compound, symmetry, method, remark, result
Tm6SeO12, R-3, r2SCAN shifted to the HSE06 gap, -, refractive index at 589 nm (across c) 1.97; refractive index at 589 nm (along c) 1.96
TiNb2In2, R-3m, r2SCAN, -, site moments (Ti) 0.37 μB; site moments (Nb) 0.04 μB
vanadium(IV) sulfide, P6_3mc, HSE06, -, calculated band gap 0.6 eV
Gd(NO3)(OH)2, P21, r2SCAN+rVV10, in its own antiferromagnetic order, magnetic moment 0.0 μB per atom